{"compound": "Ni4Be4P", "space_group": "R3m", "method": "DFT-PBEsol", "unit cell volume (hexagonal axes, Z = 3) [Å³]": 256.2}
{"compound": "calcium magnesium oxide", "space_group": "Pmmn, orthorhombic", "method": "optB88-vdW", "unit cell volume (Z = 2) [Å³]": 95.17}